DFT results

Task: estimate the GGA-PBEsol result for Cs2Sb2STe2Se [#1].
Answer: volume of the conventional unit cell 324.9 Å³ and number of formula units Z 1

Task: estimate the r²SCAN result for Cd2Hg4Zn6Te9Se3 [Fmm2].
Answer: unit cell volume (96 atoms) 2902 Å³

Q: What does GGA-PBEsol give for RuNiCo [#156] (remark: doubtful)?
A: The unit cell volume (Z = 1) is 34.76 Å³.

Task: estimate the r²SCAN+U result for BaFeO4 [#62].
Answer: unit cell volume 364.3 Å³, number of formula units Z 4 and volume per atom 15.18 Å³

Task: estimate the r²SCAN result for PuVH9 [#187].
Answer: cell volume (11 atoms) 74.58 Å³

Q: What does PBE+D3(BJ) give for CuAu-ordered In0.5Ga0.5P [#115]?
A: The unit cell volume is 91.06 Å³ and the number of atoms in the cell is 4.

Q: What does r²SCAN give for La2O3 [Pnma]?
A: The volume of the unit cell (Z = 4) is 347.6 Å³.

Q: What does r²SCAN+D3 give for FeCr2O4 [Fd-3m] (remark: D3 may have made this false)?
A: The volume of the unit cell (Z = 8) is 577.4 Å³.

Q: What does r²SCAN give for BaSr2V2O8 [#166]?
A: The conventional cell volume (hexagonal axes) is 566.7 Å³ and the number of formula units Z is 3.

Q: What does HSEsol give for famatinite (Cu3SbS4)?
A: The cell volume V is 303.4 Å³ and the number of atoms in the cell is 16.

Task: estimate the SevenNet-0 (machine-learned potential) result for ScHf3C2S2 [P3m1].
Answer: unit cell volume (8 atoms) 119.6 Å³

Q: What does AM05 give for RbLi2ScP2 [#164]?
A: The unit cell volume is 123.4 Å³, the number of atoms in the cell is 6 and the volume per atom is 20.56 Å³.

Q: What does r²SCAN give for Hf2O [#136]?
A: The unit-cell volume (6 atoms) is 92.46 Å³.

Task: estimate the r²SCAN result for PdCo2NiSi8 [#12].
Answer: unit cell volume (Z = 2) 319.0 Å³ and volume per atom 13.29 Å³

Task: estimate the GFN1-xTB (tight binding) result for W3TaS2Se6 [#6].
Answer: cell volume 216.1 Å³, number of atoms in the cell 12 and volume per atom 18.01 Å³

Q: What does r²SCAN give for Li6TiSi [Pmmn]?
A: The unit cell volume (48 atoms) is 925.9 Å³.

Q: What does r²SCAN give for Y2TiNbGe2 [#115]?
A: The cell volume is 126.4 Å³ and the number of atoms in the cell is 6.

Task: estimate the PET-MAD-S 1.6 (machine-learned potential) result for KNbO3 [#38].
Answer: unit cell volume 131.1 Å³, number of formula units Z 2 and volume per atom 13.11 Å³

Q: What does r²SCAN+rVV10 give for Cs3CeAc3Se8 [R-3m]?
A: The volume of the conventional unit cell (hexagonal axes, Z = 3) is 1780 Å³.

Task: estimate the r²SCAN result for LiHf2H6 [#139].
Answer: unit-cell volume (18 atoms) 153.0 Å³

Task: estimate the GGA-PBEsol result for InAl4P3As2 [#44].
Answer: volume of the conventional unit cell (20 atoms) 446.6 Å³

Task: estimate the GGA-PBEsol result for NaBiTi2O6 [C2/c].
Answer: unit-cell volume (40 atoms) 613.8 Å³

Q: What does r²SCAN give for Cd5S4Te [#119]?
A: The unit cell volume is 543.3 Å³ and the number of formula units Z is 2.

Q: What does r²SCAN give for Sc2BN3 [#164]?
A: The conventional cell volume (Z = 1) is 56.65 Å³ and the volume per atom is 9.442 Å³.

Task: estimate the r²SCAN+rVV10 result for CsScSe2 [#194].
Answer: unit cell volume 229.9 Å³ and number of formula units Z 2

Q: What does r²SCAN give for CrCdO6I [P-31m]?
A: The unit cell volume (Z = 2) is 226.4 Å³ and the volume per atom is 12.58 Å³.

Q: What does TPSS give for BaAlO3 [#221]?
A: The unit cell volume (5 atoms) is 60.03 Å³.

Q: What does GGA-PBEsol give for GdPt [Pnma]?
A: The cell volume (8 atoms) is 174.8 Å³ and the volume per atom is 21.85 Å³.

Task: estimate the HSE result for NbRh4Al [#216].
Answer: unit cell volume 359.8 Å³ and number of formula units Z 4

Task: estimate the PET-MAD-S 1.6 (machine-learned potential) result for RbLi2Au3 [#164].
Answer: unit cell volume (6 atoms) 139.6 Å³ and volume per atom 23.27 Å³

Task: estimate the GGA-PBEsol result for MgCdZn2Se4 [#121].
Answer: volume of the conventional unit cell 394.1 Å³ and number of formula units Z 2

Task: estimate the r²SCAN result for K2Na2ZrSe4 [#12].
Answer: unit-cell volume (Z = 2) 524.2 Å³